According to MACE-MPA-0 (machine-learned potential), CaPbO3 [Pm-3m] has a cell volume V of 76.21 Å³, a number of atoms in the cell of 5 and a volume per atom of 15.24 Å³.